Within rSCAN, Ti$_{3}$Co$_{3}$Si$_{2}$Ge (P$\bar{6}$) is found to have a density of states within about 0.2 eV of the Fermi energy of 0.692 states/eV per atom.
Within rev-vdW-DF2, Al2Ge (P63/mmc) is found to have a density of states within about 0.2 eV of the Fermi energy of 0.276 states/eV per atom.
Within vdW-DF2, chromium monosilicide (CrSi) (P2$_{1}$3) (+3% biaxial strain in the (111) plane) (remark: doubtful: the average over energy may be far from the value at the Fermi level itself, and can even change the other way) is found to have a density of states within about 0.2 eV of the Fermi energy of 1.111 states/eV per atom.
Within HSEsol, a (110)-oriented ordered RuGe$_{0.5}$Si$_{0.5}$ surface (Fm$\bar{3}$m) (4.2 Å film) (remark: doubtful) is found to have a density of states within about 0.2 eV of the Fermi energy of 0.459 states/eV per atom.
Zr3AgZn2 (P4/mmm) was studied in r²SCAN, where its density of states within about 0.2 eV of the Fermi energy equals 0.594 states/eV per atom.
Within r²SCAN, CoNiW2P4 (P-3m1) (at 3 GPa) is found to have a density of states within about 0.2 eV of the Fermi energy of 0.304 states/eV per atom.
Within LDA, the (110) surface of HfTiSi4 (F222) (8.4 Å film) is found to have a density of states within about 0.2 eV of the Fermi energy of 0.612 states/eV per atom.
Within LDA, Rh (Fm-3m) (+2.4% uniaxial strain along [111]) is found to have a density of states within about 0.2 eV of the Fermi energy of 1.284 states/eV per atom, an average Fermi velocity of 6.156 10⁵ m/s, an energy relative to the unstrained structure of 12.82 meV per atom and a uniaxial stress (+ tensile, − compressive) of 12.32 GPa.